First-principles data

[HSE06] CuLi4NBr2 (space group Immm, #71): unit cell volume (Z = 2) = 276.0 Å³
[r2SCAN] Cu4La2AsP3 (space group Amm2, #38): unit cell volume = 349.2 Å³, number of formula units Z = 2, volume per atom = 17.46 Å³
[PET-OMat-S (machine-learned potential)] Be4CdSe5 (space group I-4m2, #119): unit cell volume (20 atoms) = 389.5 Å³
[r2SCAN] Tl2Ti2O7 (space group Fd-3m): unit cell volume = 1041 Å³, number of formula units Z = 8
[r2SCAN+U] V4Zn3CaO12 (space group P-1, #2): unit cell volume (Z = 1) = 198.8 Å³
[PBEsol] Nb2CN (space group Imm2) (remark: doubtful: it relaxed to a cell whose proportions differ from the given one's by over 8%): unit cell volume = 87.52 Å³, number of formula units Z = 2, volume per atom = 10.94 Å³
[r2SCAN+rVV10] SnGa7Ba2 (space group P-4m2, #115): unit cell volume (10 atoms) = 231.6 Å³
[r2SCAN] GaAuMg2Se4 (space group I-42m, #121): unit cell volume (16 atoms) = 404.5 Å³
[PET-MAD-S 1.6 (machine-learned potential)] Bi4Pd4TeSe3 (space group R3, #146): unit cell volume (hexagonal axes, 36 atoms) = 851.5 Å³
[GFN1-xTB (tight binding)] Cu2ZnI4 (space group I-42m): unit cell volume (Z = 2) = 458.8 Å³
[LDA] MgGeN2 (magnesium germanium nitride) (space group I-42d, #122): unit cell volume = 184.6 Å³, number of formula units Z = 4
[PBE] Sn2ZnMgO6 (space group R3, #146): unit cell volume (hexagonal axes, 30 atoms) = 352.5 Å³